barium orthosilicate (Fddd), constrained to the Sr₂SiO₄ lattice / r2SCAN / softest optical mode frequency at q = 0 (negative if unstable): -55.24 1/cm / mean clamped-ion dielectric constant: 3.308 / static refractive index n(0) averaged over directions: 1.819 [measured: unstrained Ba2SiO4 (Pnma): refractive index 1.83 (at 589 nm, greatest principal value)]